Calculated properties

compound, space group, method, result
tetragonal Fr2CaBr2Cl2, I4/mmm, r2SCAN+rVV10, Ca–Cl nearest-neighbor distance 2.70 Å; Ca–Br nearest-neighbor distance 2.88 Å; Fr–Br nearest-neighbor distance 3.66 Å
tetragonal LaCoIn5, P4/mmm, DFT-r2SCAN, Co–In nearest-neighbor distance 2.73 Å; La–In nearest-neighbor distance 3.28 Å
orthorhombic C2H10BGa, P2_12_12_1, r2SCAN+rVV10, C–H nearest-neighbor distance 1.09 Å; B–H nearest-neighbor distance 1.20 Å; Ga–H nearest-neighbor distance 1.88 Å
orthorhombic Ag5AuZn2, Pbam, DFT-r2SCAN, Au–Zn nearest-neighbor distance 2.78 Å; dNN(Ag–Ag) 2.83 Å
monoclinic Na2UO3(IO3)4, C2, DFT-r2SCAN, I–O nearest-neighbor distance 1.80 Å; U–O nearest-neighbor distance 1.82 Å; dNN(O–O) 1.86 Å; Na–O nearest-neighbor distance 2.26 Å
ZnPdScO4, C2/c, DFT-r2SCAN, Zn–O nearest-neighbor distance 1.98 Å; Pd–O nearest-neighbor distance 2.05 Å; Sc–O nearest-neighbor distance 2.09 Å
Bi4As3, R-3m, r2SCAN+rVV10, Bi–As nearest-neighbor distance 2.88 Å
rhombohedral Cs3U3SnS8, R-3m, r2SCAN+rVV10, U–S nearest-neighbor distance 2.73 Å; Sn–S nearest-neighbor distance 2.88 Å; Cs–S nearest-neighbor distance 3.48 Å
rhombohedral Sr2Pd15Bi2, R-3m, DFT-r2SCAN, dNN(Pd–Pd) 2.68 Å; Pd–Bi nearest-neighbor distance 2.82 Å; Sr–Pd nearest-neighbor distance 3.23 Å
monoclinic AgV(SO4)2, C2/m, r2SCAN+U, S–O nearest-neighbor distance 1.44 Å; V–O nearest-neighbor distance 2.01 Å; Ag–O nearest-neighbor distance 2.38 Å
Hf3Mn8Ga, P3m1, DFT-r2SCAN, dNN(Mn–Mn) 2.48 Å; Mn–Ga nearest-neighbor distance 2.88 Å; Hf–Mn nearest-neighbor distance 2.91 Å
MgO, -, DFT-r2SCAN, Mg–O nearest-neighbor distance 2.10 Å
MgZn3Se4, I-42m, DFT-r2SCAN, Zn–Se nearest-neighbor distance 2.45 Å; Mg–Se nearest-neighbor distance 2.56 Å
orthorhombic Na2Eu(CO3)F3, Pbca, DFT-r2SCAN, C–O nearest-neighbor distance 1.26 Å; Na–F nearest-neighbor distance 2.21 Å; Na–O nearest-neighbor distance 2.25 Å; Eu–F nearest-neighbor distance 2.34 Å
monoclinic Cs3CeSc2S6, C2/m, r2SCAN+rVV10, Sc–S nearest-neighbor distance 2.64 Å; Ce–S nearest-neighbor distance 2.83 Å; Cs–S nearest-neighbor distance 3.35 Å
rhombohedral Ce2Ni3Os, R-3m, DFT-r2SCAN, dNN(Ni–Ni) 2.51 Å; Ni–Os nearest-neighbor distance 2.61 Å; Ce–Os nearest-neighbor distance 2.94 Å